Simulation summary

## CsCl-type AuZn
r²SCAN results
formation energy from the elements: -0.2 eV/atom
experiment: formation enthalpy -46.1 kJ/mol (298 K)

## tetragonal ordered K0.5Na0.5AsH2 [I4/mcm]
r2SCAN+rVV10 results
formation energy from the elements: -0.2 eV/atom

## cubic InTe [Fm-3m]
r2SCAN+rVV10 results
formation energy from the elements: -0.4 eV/atom
experiment: InTe (I4/mcm): formation enthalpy -17.2 kcal/mol (298 K)

## CrSbSe3 [Pnma]
r²SCAN results
formation energy from the elements: -0.6 eV/atom

## monoclinic NaNbO2F2 [P21/c]
r²SCAN results
formation energy from the elements: -3.1 eV/atom

## tetragonal ErBi2O4Br [P4/mmm]
GGA-PBE results
formation energy from the elements: -2.0 eV/atom

## cubic EuAu2In [Fm-3m]
GGA-PBE results
formation energy from the elements: -0.6 eV/atom

## WSeS [P-6m2]
r²SCAN results
remark: doubtful: it includes the strain energy of another functional's geometry
formation energy from the elements: -0.7 eV/atom

## RhSbTe [P213]
GGA-PBE results
formation energy from the elements: -0.5 eV/atom

## Ba3Ge15Si8 [P42/mmc]
r²SCAN results
formation energy from the elements: -0.1 eV/atom

## orthorhombic EuIF [Pnma]
r2SCAN+rVV10 results
formation energy from the elements: -3.0 eV/atom

## ilmenite-type MgSnO3 [R-3]
GGA-PBEsol results
formation energy from the elements: -2.2 eV/atom

## orthorhombic ScRh4Ir [Cmmm]
r²SCAN results
formation energy from the elements: -0.4 eV/atom

## rhombohedral CsTeF7 [R3]
r²SCAN results
formation energy from the elements: -2.4 eV/atom

## tetragonal Ac2TlSb4 [P-4m2]
r2SCAN+rVV10 results
formation energy from the elements: -0.8 eV/atom

## triclinic H2SeO3 [P-1]
r2SCAN+D4 results
formation energy from the elements: -0.9 eV/atom
experiment: H2SeO3 (P212121): formation enthalpy -531.3 kJ/mol (298 K)

## cubic Hf(CN2)2 [Pn-3m]
GGA-PBE results
formation energy from the elements: -0.4 eV/atom

## orthorhombic Cu3MnTe2S2 [Cmm2]
r²SCAN results
formation energy from the elements: -0.3 eV/atom

## orthorhombic Cs4PdSn4 [I222]
r²SCAN results
formation energy from the elements: -0.4 eV/atom

## Zr3O [R-3c]
GGA-PBE results
formation energy from the elements: -1.4 eV/atom

## monoclinic Rb2Lu2HfO6 [Cm]
r2SCAN+rVV10 results
formation energy from the elements: -3.2 eV/atom

## cubic BaAuGe [P213]
r²SCAN results
formation energy from the elements: -0.7 eV/atom

## TaNbW2 [P4/mmm]
vdW-DF-cx results
formation energy from the elements: -0.1 eV/atom

## orthorhombic Be2TiO4 [P21212]
r²SCAN results
formation energy from the elements: -3.0 eV/atom

## LiIrS2 [P-3m1]
r²SCAN results
formation energy from the elements: -0.9 eV/atom

## AlBNSb [R3m]
GGA-PBEsol results
formation energy from the elements: -0.2 eV/atom

## rhombohedral Tl2Y2SnTe5 [R3m]
r²SCAN results
formation energy from the elements: -1.1 eV/atom

## monoclinic Th2HfTe7 [P21/m]
r2SCAN+rVV10 results
formation energy from the elements: -1.1 eV/atom

## tetragonal TlICl [P4/nmm]
r2SCAN+rVV10 results
formation energy from the elements: -0.8 eV/atom

## Na3TlInGa [Imm2]
r²SCAN results
formation energy from the elements: -0.2 eV/atom

## Th2IrSi3 [Imm2]
r²SCAN results
formation energy from the elements: -1.0 eV/atom

## CaSiH [R-3m]
r2SCAN+rVV10 results
formation energy from the elements: -0.5 eV/atom